First-principles data

formula & space group & case & theory & remark & result \\
\hline
hexagonal Hg$_{2}$KO$_{2}$I & P6$_{2}$22 & - & r²SCAN+rVV10 & - & volume 24.3 Å³/atom \\
CuPt2S4 & P2/m & at 300 K & r2SCAN meta-GGA & - & median free path (heat carriers) 120 nm; median speed (heat carriers) 2.4 km/s; median lifetime (heat carriers) 45 ps \\
AgRuCl6 & R-3 & - & r2SCAN meta-GGA & - & volume 23.3 Å³/atom \\
tetragonal Mg-Pd-Bi compound Mg$_{4}$Pd$_{5}$Bi(101) surface & P4/mmm & slab thickness = 9.5 Å & DFT (PBEsol) & - & surface energy 1.41 J/m2 \\
Sr8Pd5Au & I-4 & - & r2SCAN meta-GGA & - & bulk modulus 34 GPa \\
LaRhPdSnAs & P4/nmm & - & r2SCAN meta-GGA & - & formation energy -0.98 eV/atom \\
Sr2CoTaO6 & Fm-3m & Co vacancy, in the growth that favours it most & r²SCAN with HSE06 band edges & further charges may be stable & formation energy with Fermi level at valence band top (charge +1) 4.60 eV; formation energy with Fermi level at valence band top (charge -1) 7.78 eV; formation energy with Fermi level at valence band top (charge -3) 9.50 eV \\
orthorhombic KNb$_{3}$O$_{8}$ (potassium triniobate) & Cmcm & - & r²SCAN shifted to the HSE06 gap & - & refractive index at long wavelengths 1.99; electronic permittivity 3.97; refractive index at 589 nm 2.04; birefringence at long wavelengths 0.094; birefringence at 589 nm 0.098; Abbe number 27 \\
cubic CaSc$_{6}$Se$_{8}$ (calcium scandium selenide) & Fm$\bar{3}$m & - & r2SCAN meta-GGA & metallic, and in good metals electrons carry most of the heat & bulk over shear modulus 1.50; longitudinal sound speed 5.46 km/s; transverse sound speed 3.24 km/s; mean sound speed 3.59 km/s; Debye temperature 382 K; minimum lattice thermal conductivity 0.85 W/(m K) \\
monoclinic K$_{8}$Br$_{4}$Cl$_{3}$ & C2/m & - & r²SCAN+rVV10 & - & mean Bader charge (K) 0.82 e; mean Bader charge (Br) -0.84 e; mean Bader charge (Cl) -0.88 e \\
rhombohedral K$_{3}$SnB$_{12}$Br$_{15}$ & R3 & - & r2SCAN meta-GGA & - & formation energy -0.83 eV/atom \\
tetragonal Ti$_{4}$Bi$_{2}$N (titanium bismuth nitride) & I4/mmm & - & r2SCAN meta-GGA & - & field gradient Vzz (Bi) -4.55 ×10²¹ V/m²; field gradient's asymmetry (Bi) 0.46; quadrupole coupling size (Bi) 46.5 MHz; highest NQR line (Bi) 7.61 MHz; field gradient Vzz (N) -1.99 ×10²¹ V/m²; field gradient's asymmetry (N) 0.00 \\
cubic VCrMnGe (vanadium chromium manganese germanide) & F$\bar{4}$3m & - & r2SCAN meta-GGA & metallic, and in good metals electrons carry most of the heat & bulk over shear modulus 2.01; longitudinal sound speed 6.39 km/s; transverse sound speed 3.50 km/s; mean sound speed 3.90 km/s; Debye temperature 502 K; minimum lattice thermal conductivity 1.4 W/(m K) \\
tetragonal PrFe$_{2}$Ge$_{2}$ (praseodymium iron germanide) & I4/mmm & - & r2SCAN meta-GGA & - & states at the Fermi level 0.46 per eV per atom \\
rhombohedral Al$_{5}$N$_{2}$PAs$_{2}$ & R3m & - & DFT (PBEsol) & - & lowest optical phonon at the zone centre (negative if imaginary) 50.97 cm⁻¹ \\
monoclinic Na$_{3}$LaNp$_{2}$Se$_{6}$ (sodium lanthanum neptunium selenide) & C2/m & - & r²SCAN+rVV10 & - & mean Bader charge (Na) 0.86 e; mean Bader charge (La) 1.82 e; mean Bader charge (Np) 1.79 e; mean Bader charge (Se) -1.33 e \\